| Crystal | Symmetry | Method | Volume-normalized absorption cross section of a small nanosphere in water (400–700 nm) [μm²/μm³] | Volume-normalized absorption cross section of a small nanosphere in water (700–1350 nm) [μm²/μm³] |
|---|---|---|---|---|
| AgZnGaAl2 | P2_1/m | r2SCAN meta-GGA | 5.4 | 1.6 |
| L12 Mn3Ir | Pm-3m | r2SCAN meta-GGA | 11 | 3.3 |
| Sr2MgIn | P4/mmm | r2SCAN meta-GGA | 30 | 8.2 |
| SrLa2InN | P4/mmm | r²SCAN+rVV10 | 21 | 5.6 |
| RhIrO4 | I41md | r2SCAN meta-GGA | 14 | 16 |
| Y2Ni3P | Fmmm | r2SCAN meta-GGA | 20 | 4.1 |
| rock-salt PrP | - | r²SCAN+rVV10 | 12 | 6.0 |
| La4Rh3Au | Pmm2 | r2SCAN meta-GGA | 14 | 5.1 |
| Ti3W | Cmcm | r2SCAN meta-GGA | 14 | 4.5 |
| La2BiS | R-3m | r²SCAN+rVV10 | 13 | 11 |
| Ta2Ga3Al4 | C2/m | r2SCAN meta-GGA | 7.2 | 3.1 |
| ZrTiN2 | P4/mmm | r2SCAN meta-GGA | 49 | 1.7 |
| Ti5BSb3 | P6_3/mcm | r2SCAN meta-GGA | 13 | 5.5 |
| Sc4Rh5Cu | P4/mmm | r2SCAN meta-GGA | 19 | 5.6 |
| Ag5Zn6Ga | Immm | r2SCAN meta-GGA | 11 | 2.3 |
| Sc6O5 | C2/m | r2SCAN meta-GGA | 43 | 3.6 |